Q: What does SG4 give for TiAlSi (P-62m)?
A: The formation energy is -0.5 eV per atom.

Q: What does r2SCAN+U give for MgFeTiO4 (P41, tetragonal)?
A: The formation energy is -2.7 eV per atom.

Task: estimate the AM05 result for Li2CdSnTe4 (I-42m, tetragonal) (remark: doubtful: it includes the strain energy of another functional's geometry).
Answer: formation energy -0.5 eV per atom

Q: What does HSE06 give for Ca3MgPAsI2 (Pm, monoclinic)?
A: The formation energy is -1.4 eV per atom.

Task: estimate the PET-OMAD-S (machine-learned potential) result for Cd6Ga2N (Fm-3m, cubic).
Answer: formation energy 0.2 eV per atom

Q: What does r2SCAN+rVV10 give for Bi2AsSe (R-3m, rhombohedral)?
A: The formation energy is -0.1 eV per atom.

Task: estimate the PET-MAD-S 1.6 (machine-learned potential) result for Rb4SiCN4 (C2/m, monoclinic).
Answer: formation energy -0.4 eV per atom

Q: What does r2SCAN+rVV10 give for In5F12 (Im-3, cubic)?
A: The formation energy is -2.6 eV per atom.